Simulation summary

Sc<sub>5</sub>Si<sub>3</sub> in P6<sub>3</sub>/mcm, No. 193
functional: vdW-DF3-opt2
unit cell volume (16 atoms): 308.2 Å³

Ag<sub>8</sub>SbAs<sub>2</sub> in C2/m, No. 12
functional: DFT (PBEsol)
unit cell volume: 413.3 Å³
number of formula units Z: 2
volume per atom: 18.78 Å³

C<sub>20</sub>H<sub>17</sub>N<sub>3</sub>O<sub>3</sub> in P1, No. 1
functional: MACE-MPA-0+D3(BJ) (machine-learned potential)
unit cell volume (Z = 1): 438.6 Å³
volume per atom: 10.20 Å³

Cr<sub>2</sub>(SO<sub>4</sub>)<sub>3</sub> in R-3, No. 148
functional: PBE0
unit cell volume (hexagonal axes): 1280 Å³
number of formula units Z: 6